Calculated properties

Task: estimate the r2SCAN result for InGa₃Sn₃ (space group R3̄).
Answer: formation energy relative to the convex hull 136 meV/atom, energy of cohesion 2.82 eV per atom, total DOS at the Fermi energy 0.42 per eV per atom, unrenormalized Sommerfeld coefficient γ0 7.00 mJ/(mol K²), density 6.71 g/cm^3 and energy of formation including the spin-orbit interaction 0.139 eV per atom

Q: What does r2SCAN give for B2 ScIr (space group Pm3̄m)?
A: The entropy of lattice vibrations at 50 K is 5.4 J/(mol K), the entropy of lattice vibrations at 100 K is 20.0 J/(mol K), the entropy of lattice vibrations at 200 K is 45.4 J/(mol K), the entropy of lattice vibrations at 298 K is 63.2 J/(mol K), the entropy of lattice vibrations at 600 K is 96.8 J/(mol K) and the entropy of lattice vibrations at 1000 K is 122.0 J/(mol K).